Calculated properties

As1 V1 in P63/mmc
functional: r2SCAN+rVV10
unit cell volume: 64.64 Å³
number of atoms in the cell: 4

alpha-SnS in Pnma
functional: rev-vdW-DF2
unit cell volume (8 atoms): 197.0 Å³
volume per atom: 24.62 Å³

CmS in Fm-3m
functional: DFT-r2SCAN
unit cell volume: 178.2 Å³
number of atoms in the cell: 8
volume per atom: 22.28 Å³

Bi17 O36 W1 Y6 in P1
functional: DFT-r2SCAN
unit cell volume: 1033 Å³
number of atoms in the cell: 60

B3 Ba5 F1 O9 in Pnma
functional: revPBE
unit cell volume (72 atoms): 1247 Å³

C1 Pd1 in P21/m
functional: r2SCAN+rVV10
unit cell volume: 764.2 Å³
number of formula units Z: 32

Al2 In1 in I4/mmm
functional: r2SCAN+SOC
unit cell volume: 115.7 Å³
number of atoms in the cell: 6

hexagonal C40 TiSi2
functional: PET-MAD-S 1.6 (machine-learned potential)
unit cell volume (9 atoms): 124.7 Å³

Au1 Se2 Sn3 in P4/nmm
functional: DFT-r2SCAN
unit cell volume: 346.3 Å³
number of formula units Z: 2

Cu2 S2 Se1 Sn1 in Cmc21
functional: DFT-HSE06
unit cell volume: 514.3 Å³
number of atoms in the cell: 24
volume per atom: 21.43 Å³

As4 Rb1 Ru4 Sr1 in P4/mmm
functional: DFT-r2SCAN
unit cell volume (10 atoms): 214.2 Å³

WTiO4 in Cmmm
functional: DFT-PBE
unit cell volume: 131.9 Å³
number of atoms in the cell: 12